RaY2NiO5 [Immm] / hybrid DFT (HSE06) / Λ50 at 300 K (phonon BTE, HSE06): 8.9 nm / 4ph share of the total scattering rate of heat-carrying phonons at 300 K (HSE06 phonon BTE): 9.0 %